At the r²SCAN with hybrid band edges level, amorphous GaYO3 on SiGe (remark: a learned potential made the glass; this method failed its lab check) shows an electron injection barrier of 0.997 eV and a hole injection barrier of 3.546 eV.
At the r²SCAN+rVV10 level, Al2MnTe4 in Pnma shows a nearest-neighbour Al–Te distance of 2.60 angstrom and a nearest-neighbour Mn–Te distance of 2.83 angstrom.
According to LAK, C2H2Cl4 in P21/c (remark: doubtful: it includes the strain energy of another functional's geometry) has a heat of formation of -0.4 eV/atom.
At the r²SCAN+rVV10 level, platinum monobromide in R-3m shows an in-plane (ab) hole effective mass of 0.45 mₑ and an effective hole mass along the crystallographic c axis of 0.29 mₑ.
According to HSE06, Ru2ZrSi in Fm-3m (ε_[001] = -2%, uniaxial) has a calculated band gap of 0.7 eV.
At the r2SCAN level, RhRu5Y6 in Immm shows a nearest-neighbour Y–Ru distance of 2.92 angstrom and a nearest-neighbour Y–Rh distance of 2.95 angstrom.
According to r²SCAN+rVV10, U2AgTl3Te6 in C2/m has a density of states at the Fermi energy of 0.19 per eV per atom.
According to r²SCAN+rVV10 with HSE06 band edges, the Ge2Sb2Te5(0001)/RbDyS2(0001) interface (remark: 4f levels left out) has a ΔE_v (film relative to the substrate) of -0.00610 eV and a ΔE_c (film relative to the substrate) of -2.81 eV.